Computed values

Crystal & Symmetry & Case & Functional & Remark & Result \\
\hline
ordered LaNi$_{2}$Ge$_{0.5}$Si$_{1.5}$ & P$\bar{4}$m2, no. 115 & neutral missing La atom ($\mathrm{v_{La}}$), 30-site supercell & LDA & - & D(E) averaged from about 0.4 eV below to about 0.4 eV above E$_{F}$ 0.628 states/eV per atom \\
C$_{7}$H$_{7}$NO$_{5}$U & P$\bar{1}$, no. 2 & - & r²SCAN+rVV10 & - & elastic constant C$_{11}$ 71.0 GPa; elastic constant C$_{12}$ 15.0 GPa; elastic constant C$_{13}$ 9.1 GPa; elastic constant C$_{22}$ 26.9 GPa; elastic constant C$_{23}$ 9.8 GPa; elastic constant C$_{33}$ 24.3 GPa \\
Cu$_{2}$TlAlSe$_{4}$ & I$\bar{4}$2m, no. 121 & - & Hartree-Fock & - & calculated electronic band gap 6.42 eV \\
Ca$_{2}$Co$_{2}$B$_{2}$P$_{4}$O$_{16}$(OH)$_{2}$·4H$_{2}$O & P$\bar{1}$, no. 2 & - & r²SCAN+U & - & E$_{form}$ -2.10 eV per atom \\
crystalline Ni$_{3}$Al electrode on a-Al$_{2}$O$_{3}$, with 4.5 interfacial O atoms per nm² & - & - & r²SCAN & a learned potential made the glass & metal work function after separation from the dielectric 5.472 eV; unrelaxed W$_{sep}$ 2.670 J/m² \\
LaGaSe$_{2}$ & R$\bar{3}$m, no. 166 & - & WC & - & lowest Γ-point phonon frequency excluding acoustic modes (imaginary reported as negative) 65.35 cm-1 \\
ordered GeTe$_{0.75}$S$_{0.25}$ & P2/c, no. 13 & holes & HSE06 + SOC & - & maximum PF/τ at room temperature with a Seebeck coefficient of at least 100 μV/K in magnitude 27 ×10¹⁰ W/(m K² s) \\
Ti2GaAl2 & P4/m & - & r²SCAN & - & reflectance at a wavelength of 450 nm 48 %; reflectance at a wavelength of 550 nm 50 %; reflectance at a wavelength of 633 nm 52 %; reflectance at a wavelength of 650 nm 53 % \\
BaSrMnZn2As2O2 & I4mm & - & MS-PBEl & doubtful: it includes the strain energy of another functional's geometry & E$_{form}$ -1.35 eV per atom \\
Hf4S5Se3 & P3m1 & neutral Se vacancy (site 1 of 3), 36-atom cell, from the pure elements & r²SCAN+D3(BJ) & - & defect formation enthalpy ΔH$_{f}$ 3.91 eV \\
Y$_{4}$S$_{2}$TeSeH$_{4}$ & C2/m, no. 12 & - & r²SCAN & - & mass per unit volume 5.227 g/cm^3; nearest-neighbor distance averaged over all atoms 2.444 Å; a-axis lattice constant 17.01 Å; b-axis length 3.839 Å; length of lattice vector c 6.663 Å; angle between the a and c axes of the conventional cell 113.0 deg \\
HfPtNiGa & P$\bar{6}$m2, no. 187 & - & PET-OMat-S (machine-learned potential) & - & lowest Γ-point phonon frequency excluding acoustic modes (imaginary reported as negative) 73.50 cm-1 \\